Simulation summary

DFT (r2SCAN) run on Sn2K (Imma) finished: heat of formation = -0.23 eV per atom
PBEsol+DMFT at 600 K run on SrCoF4 (I41/a), double counting: following, kelvin: 600 finished: proportion of states on the magnetic ions at the poorer edge of the DMFT band gap, defined as 0 if the gap is absent or set by a broad band = 92 %, site-averaged persistent magnetic moment μ_Co in DMFT = 2.9 μ_B